Simulation summary

Compound	Space group	Functional	Result
LuTi3N4	P63/mmc	r²SCAN	volume of the unit cell (16 atoms) 164.2 Å³
trigonal Hg3HfSe2Cl6	P-3m1	r2SCAN+rVV10	unit cell volume 340.7 Å³; number of atoms in the cell 12